crystal & space group & method & result \\
\hline
MgO & P63/mmc & rSCAN & conventional cell volume (Z = 2) 72.01 Å³; volume per atom 18.00 Å³ \\
Mg$_{3}$Cd$_{2}$O$_{5}$ & P2$_{1}$/m, no. 11 & r2SCAN & conventional cell volume (80 atoms) 892.0 Å³; volume per atom 11.15 Å³ \\
RuRh$_{2}$Pt & I4/mmm, no. 139 & r2SCAN & conventional cell volume (8 atoms) 112.2 Å³; volume per atom 14.02 Å³ \\
LiRh$_{2}$Ge & Fm-3m, no. 225 & r2SCAN & conventional cell volume (Z = 4) 201.2 Å³ \\
LiCuSc$_{2}$Se$_{4}$ & I-42m, no. 121 & rev-vdW-DF2 & conventional cell volume 405.2 Å³; number of atoms in the cell 16; volume per atom 25.32 Å³ \\
TiCo$_{2}$ & P6$_{3}$/mmc, no. 194 & PET-OMat-S (machine-learned potential) & conventional cell volume (Z = 4) 146.7 Å³; volume per atom 12.22 Å³ \\
La$_{10}$O$_{10}$TeSe$_{4}$ & P-3m1, no. 164 & r2SCAN & conventional cell volume 529.2 Å³; number of formula units Z 1; volume per atom 21.17 Å³ \\
ZnMoO4 & P2/c & SevenNet-0 (machine-learned potential) & conventional cell volume 137.5 Å³; number of atoms in the cell 12 \\
Cd4SnSiO8 & F-43m & r2SCAN & conventional cell volume 723.5 Å³; number of formula units Z 4 \\
Ti2MoZn & P4/mmm & r2SCAN & conventional cell volume (Z = 1) 61.52 Å³; volume per atom 15.38 Å³ \\
Cs$_{3}$InAs$_{2}$ & Ibam, no. 72 & r²SCAN+rVV10 & conventional cell volume 944.9 Å³; number of formula units Z 4; volume per atom 39.37 Å³ \\
Cd$_{4}$SSe$_{3}$ & Cm, no. 8 & MACE-MPA-0 (machine-learned potential) & conventional cell volume (16 atoms) 467.8 Å³ \\